DFT results

crystal; space group; theory; bulk modulus B0 [GPa]
Ca2IrSi2; C2/m; r2SCAN; 73